DFT-r2SCAN gives a-Hf0.84La0.16O1.92 (remark: a learned potential made the glass) a total dielectric constant (electronic + ionic) of 20.7.